| crystal | space group | theory | result |
|---|---|---|---|
| Sn2Ge3 | R-3m | LDA | unit-cell volume (hexagonal axes) 813.4 Å³; number of formula units Z 6 |
| orthorhombic CNCl | Pmmn | rev-vdW-DF2 | unit-cell volume (Z = 2) 119.0 Å³ |